Simulation summary

- calcite-type BO$_3$V, temperature: 300: Boltzmann equation in the hybrid HSE06 (remark: without scattering by spins) κ$_l$,avg (HSE06, T = 300 K) 33.8 W/m-K, lattice contribution to the thermal conductivity at 300 K, minimized over direction (Boltzmann equation, HSE06 hybrid functional) 32.16 W/m-K, HSE06 Boltzmann-transport lattice thermal conductivity anisotropy (highest/lowest direction) at 300 K 1.07